* orthorhombic HgSrNa2Sb2 [Pmc2_1], element: Hg: PBEsol, harmonic, at constant volume harmonic lattice specific heat at 298 K computed with the PBEsol functional 146.4 J/(mol K)
* cubic KI [Fm-3m]: PBEsol αV/3 (300 K) 41.53 ×10⁻⁶ K⁻¹, Grüneisen γ(300 K) 1.604, heat capacity Cp at 300 K 52.22 J/(mol K), absolute entropy at 298.15 K 106.84 J/(mol K); vs expt.: linear thermal expansion coefficient 43 10⁻⁶/K (rock-salt), Grüneisen parameter 1.47 (283 K), heat capacity 13.16 cal/(mol K) (298 K), standard entropy 106.3 J/(mol K) (298.15 K)
* cubic ordered AlSb0.25As0.75 [P-43m]: PBEsol αV/3 (300 K) 4.003 ×10⁻⁶ K⁻¹, Grüneisen γ(300 K) 0.528, heat capacity Cp at 300 K 44.68 J/(mol K), absolute entropy at 298.15 K 58.44 J/(mol K), ne − no 0.000
* hexagonal Pt2YNaAs2 [P6_3/mmc]: a learned potential, harmonic, at constant volume, on a structure that the potential relaxed and DFT didn't harmonic phonon heat capacity at 298 K calculated with a machine-learned potential 143.4 J/(mol K)
* triclinic NaF2 [P-1]: a learned potential, harmonic, at constant volume, on a structure that the potential relaxed and DFT didn't harmonic phonon heat capacity at 298 K calculated with a machine-learned potential 66.0 J/(mol K)
* tetragonal ordered LaAs0.5P0.5 [P4/mmm]: PBEsol αV/3 (300 K) 9.460 ×10⁻⁶ K⁻¹, Grüneisen γ(300 K) 1.477, heat capacity Cp at 300 K 48.30 J/(mol K), absolute entropy at 298.15 K 72.06 J/(mol K)
* cubic W3Nb [Fm-3m]: PBEsol αV/3 (300 K) 4.468 ×10⁻⁶ K⁻¹, Grüneisen γ(300 K) 1.585, heat capacity Cp at 300 K 95.44 J/(mol K), absolute entropy at 298.15 K 125.00 J/(mol K)
* rhombohedral ZrLu2B6 [R-3m]: PBEsol αV/3 (300 K) 5.537 ×10⁻⁶ K⁻¹, Grüneisen γ(300 K) 1.287, heat capacity Cp at 300 K 154.98 J/(mol K), absolute entropy at 298.15 K 133.83 J/(mol K)
* HfZr [Pnma]: PBEsol, quasi-harmonic to first order, at constant pressure Cp at 300 K (PBEsol) 50.2 J/(mol K)
* rhombohedral ZrPbO3 [R3c]: PBEsol, harmonic, at constant volume harmonic lattice specific heat at 298 K computed with the PBEsol functional 105.0 J/(mol K)
* hexagonal BaLiAs [P-6m2]: r²SCAN, harmonic, at constant volume r²SCAN-calculated harmonic lattice heat capacity Cv at 298 K 69.0 J/(mol K)
* tetragonal PdO: PET-OMAD-S (machine-learned potential) frequency of the lowest Γ-point optical mode (negative values denote imaginary frequencies) 157.3 cm⁻¹, αV/3 (300 K) 5.683 ×10⁻⁶ K⁻¹, linear thermal expansivity normal to the c-axis at 300 K 5.342 ×10⁻⁶ K⁻¹, linear thermal expansion coefficient parallel to the c axis at 300 K 6.363 ×10⁻⁶ K⁻¹, Grüneisen γ(300 K) 1.014, heat capacity Cp at 300 K 38.92 J/(mol K); vs expt.: linear thermal expansion coefficient 6.7 10⁻⁶/K (tetragonal, along a, 293 to 1023 K), linear thermal expansion coefficient 7.7 10⁻⁶/K (tetragonal, along c, 293 to 1023 K), heat capacity 31.4 J/(mol K) (298 K)